When PbGaO(BO$_3$) (space group Pnma, orthorhombic) (300 K) is calculated with DFT-r2SCAN, the phonon frequency at 50% of cumulative κ$_{lat}$ (grain size 100 nm) is 52 cm⁻¹ and the phonon frequency at 90% of cumulative κ$_{lat}$ (grain size 100 nm) is 262 cm⁻¹.